Calculated properties

Q: What does DFT-LDA give for MgSn<sub>2</sub>Cd<sub>2</sub>S<sub>5</sub> [Imm2]?
A: The unit cell volume (20 atoms) is 410.9 Å³.

Task: estimate the r²SCAN+rVV10 result for Ba2Cu2HfS5 [C2/m].
Answer: unit cell volume 436.6 Å³ and number of atoms in the cell 20

Task: estimate the HSE result for Li2In2S3Se [C2].
Answer: cell volume 378.3 Å³ and number of formula units Z 2

Task: estimate the r²SCAN result for HfTiC<sub>2</sub> [P4/mmm].
Answer: cell volume 45.63 Å³ and number of formula units Z 1